{"formula": "Ba2Cu2O3", "sg": "C2/m", "xc": "DFT (r2SCAN)", "rms displacement at 298 K (Ba, a) [Å]": 0.112, "rms displacement at 298 K (Ba, b) [Å]": 0.108, "rms displacement at 298 K (Ba, c) [Å]": 0.123, "rms displacement at 298 K (Cu, a) [Å]": 0.107, "rms displacement at 298 K (Cu, b) [Å]": 0.124, "rms displacement at 298 K (Cu, c) [Å]": 0.107}